Simulation summary

2D heterostructure WSeS/MoSeTe by r2SCAN+rVV10 => interfacial binding energy (Eb) 17.7 meV/Å², interlayer separation 3.66 Å, interface dipole barrier 0.106 eV
2D heterostructure PtTeSe/ZrSe2 by r2SCAN+rVV10 => interfacial binding energy (Eb) 14.64 meV/Å², interlayer separation 3.347 Å, interface dipole barrier -0.028 eV
2D heterostructure MoTeSe/GaTe by r2SCAN+rVV10 => interfacial binding energy (Eb) 14.6 meV/Å², interlayer separation 3.60 Å, interface dipole barrier 0.122 eV